Computed values

NaAlS2 (P-3m1); WC; mean electron effective mass 0.45 m_e
CaNi2Ga (R-3m); r2SCAN; shear modulus 51.3 GPa; Young's modulus 132 GPa; Poisson ratio 0.29; density 6.14 g/cm³; hydrostatic bulk modulus 102 GPa; universal anisotropy index 0.14
Cl4 F2 Tl2 U1 (C2/m); r²SCAN+rVV10; electron density of states mass 25 m_e; effective density of conduction states at 300 K 3.2e+21 per cm³; distance to the next conduction band of its spin 0.00 eV; hole density of states mass 22 m_e; effective density of valence states at 300 K 2.6e+21 per cm³; distance to the next valence band of its spin 0.00 eV
Al8C2S7O (Cm); r2SCAN; volume 19 Å³/atom
Fe3 Nb3 O11 S1 (P1), dopants far apart; r2SCAN (remark: not the ground state; doubtful: the run may have ended in a false, metastable or unconverged electronic or spin state); net spin moment of the cell 28 μB
Ca1 Sr1 Zn2 (Amm2); r2SCAN; formation energy -0.2 eV/atom
La2MgNi3P4 (P-4m2); r2SCAN; band centre from the Fermi level (filled shells, P 3p) -4.12 eV
C$_8$H$_{12}$N$_2$O$_3$ (P2$_1$); r²SCAN+rVV10; electrons per atom (filled shells, C 2p) 2.6; band centre from the valence band top (filled shells, C 2p) -5.26 eV; electrons per atom (filled shells, H 1s) 0.6; band centre from the valence band top (filled shells, H 1s) -5.74 eV; electrons per atom (filled shells, O 2p) 4.7; band centre from the valence band top (filled shells, O 2p) -2.74 eV
W3Fe (Cmmm); PBEsol (remark: without LO-TO splitting); highest zone-center phonon frequency 271 cm-1
Cu1 In1 Sn1 (P2$_1$/m); MACE-MPA-0 (machine-learned potential); lowest optical phonon at the zone centre (negative if imaginary) 46.26 cm⁻¹
As4 Cd1 Ga4 S1 (R3m), electrons; HSE06 + SOC; highest power factor over relaxation time (with a coefficient of at least 100 microvolt per K, 300 K) 1.1 ×10¹⁰ W/(m K² s); highest power factor over relaxation time (with a coefficient of at least 100 microvolt per K, 600 K) 2.9 ×10¹⁰ W/(m K² s)
Au1 H1 Te1 (P-1); LDA (remark: doubtful: it includes the strain energy of another functional's geometry); formation energy 0.0 eV/atom
Mo1 Ta3 W1 (C2/m); PBEsol+DMFT at 600 K with a fixed double counting; magnetic ions' share of the states at the poorer edge of the gap by DMFT, taken as 0 if there is no gap or a wide band sets it 0.00 %
Au2 Co1 Ir1 Sr8 (I4/mmm); PBEsol (remark: doubtful); spin polarisation near the Fermi level -31.09 %; largest spin moment on one atom 0.445 μB
Zn2Si2As3P (C2), Co on Zn's site; r²SCAN with HSE06 band edges; emission width at 300 K (hole capture at charge -1) 0.22 eV
Cs1 Hf1 K1 S3 (C2/c); r²SCAN+rVV10 shifted to the HSE06 gap; refractive index at long wavelengths 2.07; electronic permittivity 4.26; refractive index at 589 nm 2.17; birefringence at long wavelengths 0.147; birefringence at 589 nm 0.198; Abbe number 13
Bi2 Ca1 O4 (Imma); r²SCAN + SOC; undoped conductivity over relaxation time (a, 900 K) 0.0011 ×10¹⁸ per Ω m s; undoped conductivity over relaxation time (b, 900 K) 0.0012 ×10¹⁸ per Ω m s; undoped conductivity over relaxation time (c, 900 K) 0.00067 ×10¹⁸ per Ω m s
Br3 Tl1 (C2/m); r²SCAN+rVV10; hole mass (at 10° from the normal to the ab plane) 1.4 m_e; hole mass (at 10° from a) 3.4 m_e; hole mass (along b) 3.7 m_e
Cd1 F6 Li1 Pd1 (P4$_2$nm); r2SCAN; electron density of states mass 2.0 m_e; effective density of conduction states at 300 K 7e+19 per cm³; distance to the next conduction band of its spin 0.00 eV; distance to the conduction bottom of the other spin 0.55 eV; hole density of states mass 27 m_e; effective density of valence states at 300 K 3.6e+21 per cm³
Br12 C1 Sc7 (13-41) surface (R3), outermost layer 3 Br (out of CBr$_{12}$), subsurface 3 Sc, CBr$_9$ (out of CBr$_{12}$) and 3 Sc, from the bulk band edges; r²SCAN+rVV10; surface ionization energy 4.4 eV
Li1 N3 Si2 (Cmc2$_1$), silicon on the nitrogen site (SiN), position 4a, x/a = 0, y/b = 0.23, z/c = 0.57; r²SCAN with HSE06 band edges (remark: further charges may be stable); transition level above valence band (+3/+2) 0.72 eV; transition level below conduction band (+3/+2) 5.79 eV; transition level above valence band (+2/+1) 1.99 eV; transition level below conduction band (+2/+1) 4.52 eV; transition level above valence band (+1/0) 2.07 eV; transition level below conduction band (+1/0) 4.43 eV
La1 Se3 V1 (Pnma); r2SCAN; energy above hull 11 meV/atom; cohesive energy 4.90 eV/atom; density 6.22 g/cm³
Mg5MnRh6 (Cmmm); r2SCAN; nearest neighbours (Mn–Rh) 2.62 Å; nearest neighbours (Mg–Rh) 2.64 Å
Ag1 Ba8 Bi5 (001) surface (I-4), outermost layer half a plane of Ag, subsurface 2 Ba; r²SCAN+rVV10; mean surface energy 0.62 J/m²; empty surface states below conduction bottom 0.20 eV; mean tensile surface stress averaged over directions 0.1 N/m